First-principles data

compound & symmetry & system & method & result \\
\hline
BaZn$_2$Al$_4$ & Cmmm & - & DFT-r2SCAN & bulk elastic modulus 56 GPa \\
K$_2$Cu(CO$_3$)$_2$(100) surface & Fdd2 & O termination above KCO, O and Cu & DFT-r2SCAN & computed energy gap at the surface 1.09 eV \\
MgSnBr$_6$ & R$\bar{3}$ & under biaxial strain of +1.5% in the (0001) plane & evGW@r2SCAN & computed E$_{gap}$ 3.49 eV \\
MnPd$_{15}$Sn$_4$ & P4/mmm & - & DFT-r2SCAN & Fermi-level density of states g(E$_F$) in the presence of SOC 0.43 per eV per atom \\